Calculated properties

With LDA, we obtain for RaHfO3 in Pm-3m a G_VRH of 113.9 GPa, an isotropic Young's modulus in the Voigt–Reuss–Hill (VRH) scheme of 283.1 GPa, an elastic modulus C11 of 359.1 GPa, an elastic modulus C12 of 96.22 GPa and an elastic modulus C44 of 103.5 GPa.
Calculations on PdCoNiSi6 in Imm2 with MACE-MPA-0 (machine-learned potential) yield a G_VRH of 32.15 GPa, an isotropic Young's modulus in the Voigt–Reuss–Hill (VRH) scheme of 90.25 GPa, a Poisson's ratio (Voigt–Reuss–Hill average) of 0.404, a polycrystalline longitudinal sound velocity of 6.230 km/s, an isotropic aggregate VS of 2.505 km/s and a θD from elastic constants of 349.4 K.
With GFN1-xTB (tight binding), we obtain for GeC3 in P-4m2 a G_VRH of 201.1 GPa, an isotropic Young's modulus in the Voigt–Reuss–Hill (VRH) scheme of 490.5 GPa, a Poisson's ratio (Voigt–Reuss–Hill average) of 0.220, a polycrystalline longitudinal sound velocity of 10.34 km/s, an isotropic aggregate VS of 6.200 km/s and a θD from elastic constants of 995.9 K.
Calculations on KHgBiBr3Cl3 in P1 with MACE-MPA-0 (machine-learned potential) yield a G_VRH of 3.19 GPa, an isotropic Young's modulus in the Voigt–Reuss–Hill (VRH) scheme of 8.22 GPa, a Poisson's ratio (Voigt–Reuss–Hill average) of 0.290, a polycrystalline longitudinal sound velocity of 1.658 km/s, an isotropic aggregate VS of 0.902 km/s and a θD from elastic constants of 89.56 K.
With MACE-MPA-0 (machine-learned potential), we obtain for Sc2InO in R-3m a G_VRH of 51.53 GPa, an isotropic Young's modulus in the Voigt–Reuss–Hill (VRH) scheme of 131.7 GPa, an elastic modulus C11 of 182.3 GPa, an elastic modulus C12 of 74.05 GPa, an elastic modulus C13 of 57.31 GPa and an elastic modulus C33 of 154.6 GPa.
With PBEsol, we obtain for CsCuO in I4/mmm a G_VRH of 9.08 GPa, an isotropic Young's modulus in the Voigt–Reuss–Hill (VRH) scheme of 24.51 GPa, an elastic modulus C11 of 43.59 GPa, an elastic modulus C12 of 19.86 GPa, an elastic modulus C13 of 16.59 GPa and an elastic modulus C33 of 51.42 GPa.
With WC, we obtain for Na2MgH4 in I4/mmm a G_VRH of 23.75 GPa, an isotropic Young's modulus in the Voigt–Reuss–Hill (VRH) scheme of 57.04 GPa, an elastic modulus C11 of 62.49 GPa, an elastic modulus C12 of 13.17 GPa and an elastic modulus C13 of 18.62 GPa.
Calculations on PbZn3Se2Te2 in Amm2 with PET-MAD-S 1.6 (machine-learned potential) yield a G_VRH of 19.95 GPa, an isotropic Young's modulus in the Voigt–Reuss–Hill (VRH) scheme of 51.70 GPa, a Poisson's ratio (Voigt–Reuss–Hill average) of 0.295, a polycrystalline longitudinal sound velocity of 3.381 km/s, an isotropic aggregate VS of 1.821 km/s and a θD from elastic constants of 198.9 K.